- LiCa<sub>4</sub>B<sub>3</sub>N<sub>6</sub> (space group Im-3m), at 600 K: DFT (r2SCAN) wavenumber below which vibrational modes carry 50% of the heat current 109 1/cm, wavenumber below which vibrational modes carry 90% of the heat current 229 1/cm
- Sr3ZnON2 (space group P4/mmm), at 600 K: DFT (r2SCAN) wavenumber below which vibrational modes carry 50% of the heat current 72 1/cm, wavenumber below which vibrational modes carry 90% of the heat current 199 1/cm
- TaMnIrAl (space group F-43m), at 300 K: DFT (r2SCAN) wavenumber below which vibrational modes carry 50% of the heat current 87 1/cm, wavenumber below which vibrational modes carry 90% of the heat current 141 1/cm
- Ca<sub>2</sub>Pt<sub>3</sub>O<sub>8</sub> (space group C2/m), at 300 K: DFT (r2SCAN) wavenumber below which vibrational modes carry 50% of the heat current 60 1/cm, wavenumber below which vibrational modes carry 90% of the heat current 156 1/cm
- Nb<sub>2</sub>O<sub>5</sub> (space group P2<sub>1</sub>2<sub>1</sub>2<sub>1</sub>), at 600 K: DFT (r2SCAN) wavenumber below which vibrational modes carry 50% of the heat current 53 1/cm, wavenumber below which vibrational modes carry 90% of the heat current 240 1/cm
- Mg<sub>6</sub>CoMnO<sub>8</sub> (space group P4/mmm), at 300 K: r2SCAN+U wavenumber below which vibrational modes carry 50% of the heat current 96 1/cm, wavenumber below which vibrational modes carry 90% of the heat current 305 1/cm
- BaPtTe (space group P6<sub>3</sub>/mmc), at 300 K: r2SCAN+rVV10 wavenumber below which vibrational modes carry 50% of the heat current 37 1/cm, wavenumber below which vibrational modes carry 90% of the heat current 70 1/cm
- MgS (space group R3m), at 600 K: DFT (r2SCAN) wavenumber below which vibrational modes carry 50% of the heat current 92 1/cm, wavenumber below which vibrational modes carry 90% of the heat current 182 1/cm
- AlCr2VO6 (space group R3), at 600 K: r2SCAN+U wavenumber below which vibrational modes carry 50% of the heat current 117 1/cm, wavenumber below which vibrational modes carry 90% of the heat current 265 1/cm
- Ca<sub>3</sub>Al<sub>2</sub>As<sub>4</sub> (space group C2/c), at 600 K: DFT (r2SCAN) wavenumber below which vibrational modes carry 50% of the heat current 48 1/cm, wavenumber below which vibrational modes carry 90% of the heat current 168 1/cm
- corundum-type Mg<sub>4</sub>Ta<sub>2</sub>O<sub>9</sub>, at 600 K: DFT (r2SCAN) wavenumber below which vibrational modes carry 50% of the heat current 70 1/cm, wavenumber below which vibrational modes carry 90% of the heat current 137 1/cm
- GaAl4P5 (space group Imm2), at 300 K: DFT (r2SCAN) wavenumber below which vibrational modes carry 50% of the heat current 74 1/cm, wavenumber below which vibrational modes carry 90% of the heat current 183 1/cm
- juangodoyite Na2Cu(CO3)2 (space group P21/c), at 300 K: DFT (r2SCAN) wavenumber below which vibrational modes carry 50% of the heat current 49 1/cm, wavenumber below which vibrational modes carry 90% of the heat current 141 1/cm
- NiFeGaO<sub>4</sub> (space group Imma), at 300 K: r2SCAN+U wavenumber below which vibrational modes carry 50% of the heat current 73 1/cm, wavenumber below which vibrational modes carry 90% of the heat current 181 1/cm
- La<sub>3</sub>MnFeS<sub>7</sub> (space group P6<sub>3</sub>), at 600 K: DFT (r2SCAN) wavenumber below which vibrational modes carry 50% of the heat current 35 1/cm, wavenumber below which vibrational modes carry 90% of the heat current 93 1/cm
- NiPt(CN)<sub>6</sub> (space group Fm-3m), at 300 K: DFT (r2SCAN) wavenumber below which vibrational modes carry 50% of the heat current 62 1/cm, wavenumber below which vibrational modes carry 90% of the heat current 162 1/cm